amorphous Ti54Hf46 oxide was studied in r²SCAN+rVV10 (remark: a learned potential made the glass), where its density equals 6.658 g/cm³, its Young's modulus equals 138.894 GPa, its mean coordination of the cations equals 6.150, its mean bond length equals 2.030 Å and its formation energy equals -3.495 eV/atom. Within r²SCAN, the Y-W-Fe-Co compound YWFe$_6$Co$_5$ (space group Imm2) is found to have a density of 8.83 g/cm³. Within r²SCAN, Pt$_3$IrCoFeMo$_2$ (space group P4mm) is found to have a density of 15.71 g/cm³, an energy above competing phases of 88 meV/atom, a cohesive energy of 5.85 eV/atom and a states at Fermi level of 0.57 per eV per atom. Within r²SCAN+U, nickel vanadium oxide (Ni$_2$V$_4$O$_9$) (space group Cc) is found to have a density of 5.22 g/cm³ and an energy above competing phases of 29 meV/atom. amorphous Fe$_{67.5}$P$_{15}$C$_{10}$V$_{7.5}$ was studied in r²SCAN (remark: a learned potential made the glass), where its density equals 6.88 g/cm³. Within r²SCAN+U, iron oxide (Fe$_4$O$_5$) (space group I4/m) is found to have a density of 5.45 g/cm³ and an energy above competing phases of 103 meV/atom. AgCu2SbSe4 (space group I-42m) was studied in r²SCAN, where its density equals 5.780 g/cm³, its mean distance to the nearest neighbour equals 2.459 Å, its lattice constant a equals 5.849 Å, its lattice constant c equals 11.30 Å and its mean distance from the Sb site to its 4 nearest neighbours equals 2.576 Å. the Ti-W-Ir compound Ti$_4$WIr$_3$ (space group I4/mmm) was studied in r²SCAN, where its density equals 13.18 g/cm³, its energy above competing phases equals -7 meV/atom, its cohesive energy equals 6.81 eV/atom and its states at Fermi level equals 0.49 per eV per atom. Measurements on Pt5Al3 (Pbam) find a density of 15.342 g/cm³ (X-ray). Within r²SCAN, the Pt-Al compound Pt$_5$Al$_3$ (space group Pbam) is found to have a density of 15.09 g/cm³, an energy above competing phases of -3 meV/atom, a cohesive energy of 5.86 eV/atom and a states at Fermi level of 0.29 per eV per atom. Within r²SCAN, strontium nitride (Sr$_3$N$_2$) (space group Ia$\bar{3}$) is found to have a density of 4.20 g/cm³, an energy above competing phases of 20 meV/atom and a cohesive energy of 3.65 eV/atom. AuAsP$_2$O$_8$ (space group C2/m) was studied in r²SCAN, where its density equals 4.67 g/cm³. Within r²SCAN, HfTiN2 (space group R-3m) is found to have a density of 9.96 g/cm³, an energy above competing phases of 40 meV/atom, a cohesive energy of 7.07 eV/atom and a states at Fermi level of 0.39 per eV per atom.